Simulation summary

Q: What does r²SCAN+rVV10 give for P-3m1 PtSe2(0001) on P42/nmc HfO2(101) (remark: this method failed a lab check: work of separation)?
A: The separation work is 0.58 J/m².

Task: estimate the r²SCAN+rVV10 result for Fm-3m NaCl(100) on I-42d MgGeP2(001), fit 2.
Answer: separation work 0.403 J/m², smallest cross-interface atomic separation 2.61 Å and interface dipole potential -1.72 eV

Q: What does r²SCAN+rVV10 give for B₆O (101̄1) grown on Li₃TaO₄ (010)?
A: The separation work is 1.80 J/m², the smallest cross-interface atomic separation is 1.44 Å and the interface dipole potential is 2.07 eV.

Q: What does r²SCAN+rVV10 give for Ba₄As₂O (101) grown on AlGaN₂ (010) [wurtzite (10-10)], fit 2?
A: The separation work is 1.54 J/m², the smallest cross-interface atomic separation is 2.53 Å and the interface dipole potential is -2.66 eV.

Task: estimate the r²SCAN+rVV10 result for Mg₃P₂ (110) grown on Mg₂GeO₄ (110).
Answer: separation work 2.38 J/m², smallest cross-interface atomic separation 1.97 Å and interface dipole potential -0.236 eV

Q: What does r²SCAN+rVV10 give for P63/mmc MoS2(0001) on P-3m1 Ge2As2Te5(0001)?
A: The separation work is 0.30 J/m², the smallest cross-interface atomic separation is 3.56 Å and the interface dipole potential is 0.15 eV.

Q: What does r²SCAN+rVV10 give for PrHg (100) grown on Fe (100)?
A: The separation work is 2.41 J/m², the smallest cross-interface atomic separation is 2.67 Å and the CPD is -0.685 eV.

Task: estimate the r²SCAN+rVV10 result for SrNb₄O₆ (001) grown on Pt (100).
Answer: separation work 2.38 J/m², smallest cross-interface atomic separation 2.54 Å and CPD -2.78 eV

Q: What does r²SCAN+rVV10 give for Immm Ti3B4(001) on P63/mmc Ti(0001)?
A: The separation work is 3.62 J/m², the smallest cross-interface atomic separation is 2.64 Å and the CPD is -0.983 eV.

Q: What does r²SCAN+rVV10 give for Pca21 HfO2(110) on Fm-3m GeTe(110)?
A: The separation work is 0.82 J/m², the smallest cross-interface atomic separation is 1.88 Å and the interface dipole potential is -1.03 eV.

Task: estimate the r²SCAN+rVV10 result for P213 PtAl(100) on P21/c MoO2(010).
Answer: separation work 1.38 J/m², smallest cross-interface atomic separation 1.79 Å and CPD -1.53 eV

Q: What does r²SCAN+rVV10 give for Pnna GeAsSe(001) on P-421m BaS3(001)?
A: The separation work is 0.19 J/m², the smallest cross-interface atomic separation is 3.36 Å and the interface dipole potential is 0.01 eV.

Task: estimate the r²SCAN+rVV10 result for P4/mmm TiAl(101) on R-3c LaAlO3(10-14) (remark: this method failed a lab check: work of separation).
Answer: separation work 1.80 J/m²

Task: estimate the r²SCAN+rVV10 result for the Sn (100)–N-ended ε-Fe2N-type Ta₂N (0001) interface.
Answer: ideal work of separation (W_sep) 0.930 J/m², interfacial work of adhesion (bounded above by 2γ of the metal) 0.928 J/m² and interfacial distance 2.03 Å

Task: estimate the r²SCAN+rVV10 result for RbSmSe₂ (0001) grown on BaBr₂ (001), fit 2.
Answer: separation work 0.403 J/m², smallest cross-interface atomic separation 3.11 Å and interface dipole potential -2.22 eV

Q: What does r²SCAN+rVV10 give for Im-3m Na(110) on Pm-3n Mo3Ga(100)?
A: The separation work is 1.66 J/m², the smallest cross-interface atomic separation is 3.11 Å and the CPD is -1.81 eV.

Task: estimate the r²SCAN+rVV10 result for I4/mmm Gd2BiO2(101) on P-3m1 Sb2Te(0001).
Answer: separation work 0.57 J/m², smallest cross-interface atomic separation 3.14 Å and CPD -2.22 eV

Q: What does r²SCAN+rVV10 give for SiC (110) (F4̄3m) grown on LiAlGe (110)?
A: The separation work is 2.35 J/m², the smallest cross-interface atomic separation is 2.05 Å and the interface dipole potential is 0.78 eV.

Task: estimate the r²SCAN+rVV10 result for the Ru (0001)–rock salt-type MgO (110) interface (remark: this method failed a lab check: a work of adhesion's change between two substrates).
Answer: ideal work of separation (W_sep) 2.26 J/m², interfacial work of adhesion (bounded above by 2γ of the metal) 2.26 J/m² and Young–Dupré contact angle 108 °

Q: What does r²SCAN+rVV10 give for Pd₂B (010) grown on CsO (011) (remark: this method failed a lab check: work of separation)?
A: The separation work is 0.68 J/m².

Q: What does r²SCAN+rVV10 give for CuAlS₂ (110) grown on hexagonal CdS (112̄0)?
A: The separation work is 0.426 J/m², the smallest cross-interface atomic separation is 2.29 Å and the interface dipole potential is 0.510 eV.

Q: What does r²SCAN+rVV10 give for TeO₃ (011̄2) grown on CuInSe₂ (101)?
A: The separation work is 1.41 J/m², the smallest cross-interface atomic separation is 1.79 Å and the interface dipole potential is 3.17 eV.

Task: estimate the r²SCAN+rVV10 result for ErMg (110) grown on TaB₂ (101̄1).
Answer: separation work 2.93 J/m², smallest cross-interface atomic separation 2.42 Å and CPD -0.703 eV

Task: estimate the r²SCAN+rVV10 result for P (010) grown on Li₂O (111).
Answer: separation work 0.383 J/m², smallest cross-interface atomic separation 2.75 Å and interface dipole potential 0.721 eV

Q: What does r²SCAN+rVV10 give for Im-3m Na(110) on Fm-3m YH2(110)?
A: The separation work is 0.741 J/m², the smallest cross-interface atomic separation is 2.28 Å and the CPD is 1.13 eV.

Q: What does r²SCAN+rVV10 give for C2/m As2Te3(100) on P63/mmc MoSe2(0001)?
A: The separation work is 0.21 J/m², the smallest cross-interface atomic separation is 3.47 Å and the interface dipole potential is -0.13 eV.

Task: estimate the r²SCAN+rVV10 result for Fm-3m Al(111) on R-3m RbLuS2(10-14) (remark: this method failed a lab check: work of separation).
Answer: separation work 0.57 J/m²

Task: estimate the r²SCAN+rVV10 result for F-43m CdTe(110) on P213 FeSi(110).
Answer: separation work 1.54 J/m², smallest cross-interface atomic separation 2.61 Å and interface dipole potential -1.21 eV

Task: estimate the r²SCAN+rVV10 result for orthorhombic SrZrO₃ (101) grown on XeF₂ (101).
Answer: separation work 0.795 J/m², smallest cross-interface atomic separation 2.04 Å and interface dipole potential -1.78 eV

Q: What does r²SCAN+rVV10 give for YInO₃ (101̄0) grown on SrSe (100)?
A: The separation work is 1.57 J/m², the smallest cross-interface atomic separation is 2.45 Å and the interface dipole potential is -0.12 eV.

Q: What does r²SCAN+rVV10 give for Pt (100) grown on WO₃ (001) (remark: this method failed a lab check: work of separation)?
A: The separation work is 0.71 J/m².

Q: What does r²SCAN+rVV10 give for HfO₂ (011) (Pbca) grown on Rb₂Se (111)?
A: The separation work is 1.08 J/m², the smallest cross-interface atomic separation is 2.56 Å and the interface dipole potential is 2.12 eV.